Crystal, Space group, Functional, Energy above the convex hull [meV per atom], Cohesive energy per atom [eV atom⁻¹], Fermi-level density of states [per eV per atom], Band value of the electronic specific heat coefficient [mJ/(mol K²)], Crystal density [g/cc], Formation energy with SOC [eV atom⁻¹]
YRh2PtB, "P4/mmm, no. 123", r2SCAN meta-GGA, 0.0, 6.28, 0.04, 0.45, 11.15, -0.887